Simulation summary

r2SCAN+rVV10 predicts that CdCr2Te3 (space group I-4m2) has a cell volume V (Z = 2) of 376.9 Å³.
r²SCAN gives Ti4PtIn (space group C2/m) a cell volume V (Z = 2) of 205.0 Å³.
r2SCAN+rVV10 gives BaSrMgP2 (space group Cmc21) a cell volume V (Z = 4) of 564.2 Å³ and a volume per atom of 28.21 Å³.
rev-vdW-DF2 predicts that FeCl2 (space group R-3m) has a cell volume V (hexagonal axes) of 183.0 Å³, a number of atoms in the cell of 9 and a volume per atom of 20.33 Å³.